Computed values

According to r²SCAN, V$_{\mathrm{Te}}^{0}$ (site 5 of 5) in tetragonal La$_{4}$BiTe$_{7}$ (No. 115) (simulation box of 24 atoms) has a mean radial displacement of the defect's first coordination shell (positive outward) of 0.044 Å and a maximum atomic displacement in the host lattice of 0.142 Å.
According to r²SCAN, V$_{\mathrm{Pd}}^{0}$ in rhombohedral SrPdF$_{6}$ (No. 148) (simulation box of 32 atoms) has a mean radial displacement of the defect's first coordination shell (positive outward) of -0.007 Å and a maximum atomic displacement in the host lattice of 0.688 Å.
According to r²SCAN, W$_{\mathrm{Mg}}^{0}$ in tetragonal Mg$_{2}$WRh$_{3}$ (No. 123) (simulation box of 24 atoms) has a mean radial displacement of the defect's first coordination shell (positive outward) of -0.039 Å and a maximum atomic displacement in the host lattice of 0.085 Å.
According to r²SCAN, Vac$_{\mathrm{C}}^{0}$ in hexagonal Ta$_{3}$V$_{2}$CN$_{4}$ (No. 187) (simulation box of 40 atoms) has a mean radial displacement of the defect's first coordination shell (positive outward) of 0.070 Å and a maximum atomic displacement in the host lattice of 0.084 Å.